DFT results

formula	space group	case	theory	result	measured
LaZn	Pm-3m, no. 221	-1.5% biaxial strain in the (110) plane	PET-OMat-S (machine-learned potential)	lowest optical phonon frequency at Γ (imaginary shown as negative) 109.5 cm^-1	-
Ga$_{2}$P$_{2}$Sr	P6$_{3}$/mmc, no. 194	-	vdW-DF-C09	lowest optical phonon frequency at Γ (imaginary shown as negative) 42.34 cm^-1	-
cubic perovskite cesium calcium bromide	Pm-3m, no. 221	-	DFT (PBEsol)	lowest optical phonon frequency at Γ (imaginary shown as negative) 28.21 cm^-1	-
AgRh$_{2}$Ru	P3m1, no. 156	-	SevenNet-0 (machine-learned potential)	lowest optical phonon frequency at Γ (imaginary shown as negative) 50.68 cm^-1	-
rock-salt hafnium nitride	Fm-3m, no. 225	+2% uniaxial strain along [001]	DFT (PBEsol)	lowest optical phonon frequency at Γ (imaginary shown as negative) 447.1 cm^-1; phonon resistivity ρ$_{ph}$ perpendicular to c at T = 300 K 11.25 μΩ-cm; c-axis ρ$_{e}$-ph at 300 K 14.32 μΩ-cm; EPC constant λ 0.766; electron mean free path at 300 K 5.606 nm	unstrained HfN (cubic, Fm-3m): resistivity = 33 μΩ cm (298 K); unstrained HfN (rock-salt, Fm-3m): resistivity = 33 μΩ cm (bulk, approximate)
Al$_{2}$Ru$_{3}$Ti	P4/mmm, no. 123	-	DFT (PBEsol)	lowest optical phonon frequency at Γ (imaginary shown as negative) 121.4 cm^-1	-
platinum disulfide	P-3m1, no. 164	-	GFN1-xTB (tight binding)	lowest optical phonon frequency at Γ (imaginary shown as negative) -249.4 cm^-1	-
Ga2AlInAsBi3	Cm	-	MACE-MPA-0 (machine-learned potential)	lowest optical phonon frequency at Γ (imaginary shown as negative) 33.26 cm^-1	-
2H-copper aluminum oxide	P6$_{3}$/mmc, no. 194	-	DFT (PBEsol)	lowest optical phonon frequency at Γ (imaginary shown as negative) 72.42 cm^-1; average lattice thermal conductivity at 300 K 59.86 W/m-K; phonon thermal conductivity perpendicular to the c-axis at 300 K 53.14 W/m-K; lattice thermal conductivity parallel to c (300 K) 73.30 W/m-K; isotropic average of the lattice thermal conductivity tensor at 300 K in the absence of isotopic disorder 60.69 W/m-K	CuAlO2 (delafossite, R-3m): thermal conductivity = 3.5 W/(m K) (298 K, bulk material), thermal conductivity = 3.5 W/(m K) (298 K)
C$_{2}$Hf$_{2}$NNb	P3m1, no. 156	-	DFT (PBEsol)	lowest optical phonon frequency at Γ (imaginary shown as negative) 109.1 cm^-1; phonon resistivity ρ$_{ph}$ perpendicular to c at T = 300 K 39.06 μΩ-cm; c-axis ρ$_{e}$-ph at 300 K 44.96 μΩ-cm; EPC constant λ 0.768; electron mean free path at 300 K 3.742 nm	-
aluminum arsenide	-	+1.5% biaxial strain in the (110) plane, other dimensions held	GFN1-xTB (tight binding)	lowest optical phonon frequency at Γ (imaginary shown as negative) 316.1 cm^-1	-
B2 PdCu	Pm-3m	+2% uniaxial strain along [110]	MEAM (force field)	lowest optical phonon frequency at Γ (imaginary shown as negative) 167.9 cm^-1	-